C4H5N3S (space group P-1) by r2SCAN+rVV10 => bulk modulus K 14 GPa
LaSbS2Br2 (space group P21/c, monoclinic), Mg_La defect, atomic position 4e: 0.38, 0.62, 0.26 by r2SCAN+rVV10 with HSE06 band edges (remark: further charges may be stable) => trap level Et − Ev (+1/-1) 0.61 eV, trap depth Ec − Et (+1/-1) 2.38 eV